Simulation summary

SnBiSbSe4 [R3m] was studied in LDA, where its cell volume V (hexagonal axes, 21 atoms) equals 532.4 Å³ and its volume per atom equals 25.35 Å³.
Within GGA-PBE, titanium disilicide [Immm] is found to have a cell volume V of 85.18 Å³ and a number of atoms in the cell of 6.